formula & symmetry & functional & cell volume V (hexagonal axes, 24 atoms) [Å³] & volume per atom [Å³] \\
\hline
YAlCO & R-3m & SCAN+rVV10 & 318.1 & 13.25 \\